Calculated properties

Within PBEsol+SOC, Ag2Cr3NbS8 [R-3m] (ferromagnetic alignment) is found to have a largest spin moment on one atom of 2.810 μB and a largest orbital moment on one atom, in size of 0.028 μB.

Fe4Hf5V [P4/mmm] was studied in r2SCAN+SOC, where its orbital moments (spins along c, V) equals -0.081 μB and its orbital moments (spins along a, V) equals -0.094 μB.

Within r2SCAN+rVV10 shifted to the HSE06 gap, C18H30Ag6N4O18S2 [P-1] is found to have a refractive index at long wavelengths of 1.79, an electronic permittivity of 3.21, a refractive index at 589 nm of 1.84, a birefringence at long wavelengths of 0.159, a birefringence at 589 nm of 0.187 and a Abbe number of 22.

MgN8Na4Np3 [R-3m] was studied in r2SCAN, where its electron mass (in the ab plane) equals 2.6 m_e and its electron mass (along c) equals 40 m_e.

Fe2Pd5Au5 [C2/m] was studied in r2SCAN, where its computed band gap with spin-orbit coupling equals 0.00 eV.

Within HSE06, AgFrMgS2 [Cmme] is found to have a computed least direct gap of 3.25 eV, a computed band gap with spin-orbit coupling of 3.24 eV and a computed least direct gap with spin-orbit coupling of 3.24 eV.

Within r2SCAN+U shifted to the HSE06 gap, CaF6Mo [R-3] is found to have a refractive index at 589 nm (across c) of 1.52 and a refractive index at 589 nm (along c) of 1.54.

Within r2SCAN, PuSn2 [I41/amd] is found to have a bulk modulus of 60 GPa.

the La3Ni26(10-11) surface [P-3m1] was studied in r2SCAN, where its surface energy equals 1.84 J/m2.

V_Te in Cd3SeTe2 [Cc] (crystallographic site 4a located at 0.38, 0.25, 0.64) was studied in HSE06 (remark: further charges may be stable), where its transition level above valence band (+2/0) equals 1.03 eV and its transition level below conduction band (+2/0) equals 0.44 eV.

Within r2SCAN+rVV10 shifted to the HSE06 gap, GaI4U [C2/m] is found to have a computed onset above band gap of 0.08 eV, an onset of direct absorption at 10 per μm of 4.13 eV, a direct absorption at 589 nm of 5.6 per μm and an efficiency of an ideal solar cell 0.5 μm thick by direct absorption of 22.9 %.

Within r2SCAN, LaPt2As2 [P4/nmm] is found to have a resistivity times mean free path along worst axis of 55.9 ×10⁻¹⁶ Ω m².